DFT results

Within r²SCAN, CsCuO (No. 139) is found to have a calculated band gap of 1.30 eV. Within r²SCAN, NiTi2S4 (C2/m) is found to have a calculated band gap of 0.00 eV. B₄MoTh (No. 65) was studied in GGA-PBE, where its calculated band gap equals 0.00 eV. 15R-SZn was studied in HSE, where its calculated band gap equals 3.40 eV. When SZn (phase not stated) is measured, the band gap is 3.68 eV (300 K). Within HSE, O₃YbZr (No. 62) is found to have a calculated band gap of 1.82 eV. ordered Ga₀.₅Al₀.₅As (No. 115) (at the lattice parameters of GaAlP₂) was studied in TASK, where its calculated band gap equals 2.18 eV. Ge₂S₃Sn (No. 156) was studied in HSE, where its calculated band gap equals 1.42 eV. NaCuCdI4 (I-4) was studied in HSE, where its calculated band gap equals 2.94 eV.